DFT results

melt-quenched amorphous SiAlOxNy (Si:Al = 69:31, O:N = 50:50) by r²SCAN+rVV10 (remark: a learned potential made the glass; this method failed its lab check; its conductivities tend to be low) → thermal conductivity at 600 K from Allen-Feldman theory 1.60 W m⁻¹ K⁻¹
Ga2Rh3La2 (space group Cmcm, no. 63) by r2SCAN meta-GGA → unscreened free-carrier plasma energy ħω_p 2.73 eV, unscreened plasma energy (minimum over polarisation directions) 1.85 eV, energy of the lowest-lying plasmon 11.71 eV, plasmonic quality factor −ε1/ε2 at 633 nm 0.06, absorptance averaged over the solar spectrum in the opaque limit 42 %, luminous transmittance T_lum for a 10 nm thin film 22 %
ordered CrSeI0.5Cl0.5 (space group Pmm2, no. 25) by r²SCAN+rVV10 → hole mass along the a-axis 0.26 m_0, mh* (∥ b) 0.41 m_0, hole effective mass along the c axis 5.6 m_0
Pt2VTa (space group P4/mmm, no. 123) by r2SCAN meta-GGA → calculated fundamental gap including spin–orbit effects 0.00 eV
RhZr2Mg (space group P4mm, no. 99), at 3 GPa by DFT (PBEsol) (remark: without LO-TO splitting) → highest optical phonon frequency at Γ 298 cm^-1
Sc6BiSb2Te3 (space group C2/m) by r²SCAN+rVV10 → unscreened free-carrier plasma energy ħω_p 3.72 eV, unscreened plasma energy (minimum over polarisation directions) 3.35 eV, energy of the lowest-lying plasmon 16.08 eV, absorptance averaged over the solar spectrum in the opaque limit 60 %, luminous transmittance T_lum for a 10 nm thin film 41 %, hyperbolic bandwidth 0.00 eV
Sn6NiLu2 (space group Cmmm, no. 65) by r2SCAN meta-GGA → N(EF) including spin-orbit coupling 0.32 per eV per atom
Ga12Zn2Ag5 (space group C2/m, no. 12) by r2SCAN meta-GGA → EFG Vzz (Zn) -2.21 ×10²¹ V/m², EFG asymmetry parameter η at the Zn site 0.29, Zn quadrupolar coupling constant CQ (absolute value) 6.52 MHz, highest ν_NQR(Zn) 1.92 MHz
InIr2Ti (space group I4/mmm, no. 139) by PET-OMAD-S (machine-learned potential) → lowest Γ-point phonon frequency excluding acoustic modes (imaginary reported as negative) 125.6 cm^-1
wurtzite ZnSe (space group P63mc, no. 186) by ensemble Monte Carlo (on r²SCAN's valleys corrected by HSE06) → mean electron velocity over the first 50 nm of travel (E = 100 kV/cm) 3.52 10⁷ cm/s, electron drift velocity at 100 kV/cm 0.86 10⁷ cm/s
In3Pd2Ru (space group P4/mmm, no. 123) by r2SCAN meta-GGA → minimum Ru–In interatomic distance 2.77 Å, minimum Pd–In interatomic distance 2.83 Å
CrNbB4 (space group P6/mmm, no. 191) by r2SCAN meta-GGA → enthalpy of formation -0.57 eV/atom